PET-OMat-S (machine-learned potential) predicts that ordered Ba0.25Sr0.75ZnIn in Pm, No. 6 has a cell volume V (12 atoms) of 337.1 Å³ and a volume per atom of 28.09 Å³.